Q: What does PW91 give for SnPdAg2 in Pmm2?
A: The volume of the unit cell (8 atoms) is 147.5 Å³.